Calculations on LaTiAlGe2 (I-4m2, no. 119) with rVV10 yield a density of states within about 0.4 eV of the Fermi level of 0.778 states/eV per atom.
Calculations on TiCu2Sb (P4/mmm) with r²SCAN+D3(BJ) yield a density of states within about 0.4 eV of the Fermi level of 0.442 states/eV per atom.
Calculations on a neutral Pt-on-Al antisite in Sr3Pt4Al4 (I-42m) (33-atom cell) with r2SCAN meta-GGA yield a density of states within about 0.4 eV of the Fermi level of 0.405 states/eV per atom.
Calculations on Ti4WRu3 (P4/mmm, no. 123) with r²SCAN+SOC yield a density of states within about 0.4 eV of the Fermi level of 0.504 states/eV per atom.
Calculations on Zr2N2Te (P-3m1) with DFT (PBEsol) yield a density of states within about 0.4 eV of the Fermi level of 0.137 states/eV per atom.
With HSE06 hybrid DFT, we obtain for Ta3Ti3Ge2 (R32, no. 155) (superlattice, 1/1 stacking) a density of states within about 0.4 eV of the Fermi level of 0.884 states/eV per atom.
With DFT (PBEsol), we obtain for CrWN2 (Cm) (-1.5% biaxial strain in the (001) plane) a density of states within about 0.4 eV of the Fermi level of 0.474 states/eV per atom, a largest spin moment on one atom of 1.954 μB, an energy relative to the unstrained cell of 8.608 meV/atom and a mean in-plane stress, positive in tension of -10.02 GPa.
With r²SCAN+SOC, we obtain for TiIr2 (C2/m) a density of states within about 0.4 eV of the Fermi level of 0.565 states/eV per atom.
Calculations on a neutral tellurium-site vacancy (site 3 of 4) in NbMo2Se2Te4 (P3m1, no. 156) (36-atom supercell) with r²SCAN+rVV10 (remark: doubtful: the cells may differ in a second way, such as a distortion that only some of them made, so their differences needn't come from the stated change) yield a density of states within about 0.4 eV of the Fermi level of 0.424 states/eV per atom.
With HSE12, we obtain for a neutral Ge-on-Mn antisite in Y3Mn2Ge7 (P2/m) (24-atom cell) a density of states within about 0.4 eV of the Fermi level of 0.332 states/eV per atom.
With DFT (PBEsol), we obtain for Zr2TiCo3Cu6 (Cmcm, no. 63) a density of states within about 0.4 eV of the Fermi level of 0.371 states/eV per atom and an energy relative to the Fmmm order of -2.070 meV/atom.
Calculations on ordered Hf0.5Zr0.5NbN2 (P3m1, no. 156) with mBEEF yield a density of states within about 0.4 eV of the Fermi level of 0.266 states/eV per atom.